* Cr6GaGe [Pm-3]: r2SCAN meta-GGA energy above hull 79 meV/atom, cohesive energy 3.43 eV/atom, states at Fermi level 0.48 per eV per atom, unenhanced Sommerfeld coefficient 9.04 mJ/(mol K²), density 7.20 g/cm³